Calculated properties

crystal; symmetry; functional; remark; MCA energy (positive for easy-axis anisotropy) [meV atom⁻¹]; MAE per unit volume (positive for easy-axis anisotropy) [MJ/m³]
tetragonal FePtPdNi5; #123; DFT (PBEsol); doubtful; -0.079; -1.085